First-principles data

When PtUSe$_{4}$ (P2/m) is calculated with r2SCAN+rVV10, the (ρλ)_max (worst transport axis) is 129 ×10⁻¹⁶ Ω m².
We ran r2SCAN+rVV10 on Rb$_{4}$AuBr$_{7}$ (C2/m) and found that its average Bader volume of Rb is 29.1 Å³, its average Bader volume of Au is 27.4 Å³ and its average Bader volume of Br is 40.4 Å³.
We ran r²SCAN on Bi$_{2}$TlO$_{4}$F (C2/m) (in the Bi$_{2}$InO$_{4}$F lattice) and found that its ε$_{s}$ is 33.9.
When CoNi$_{2}$Ag$_{3}$Al$_{6}$ (Pm) is calculated with r²SCAN, the total magnetic moment per atom is 0.06 Bohr magnetons per atom.
When C$_{8}$H$_{5}$NO$_{6}$ (C2/c) is calculated with r2SCAN + SOC, the hole-band spin splitting is 0.00 meV, the VB spin-splitting coefficient α is 0.00 eV Å, the spin splitting of the conduction band is 0.00 meV and the linear spin-splitting coefficient of the conduction band is 0.00 eV Å.
When CuInCrS$_{4}$ (Imma) is calculated with r²SCAN, the E$_{f}$ is -0.70 eV/atom.
When Sr$_{3}$In$_{2}$P$_{4}$ (C2/c) is calculated with r2SCAN+rVV10, the elastic stiffness constant C$_{46}$ is -6.7 GPa.
We ran r²SCAN on VSb (P6/mmm) and found that its E$_{f}$ is -0.15 eV/atom.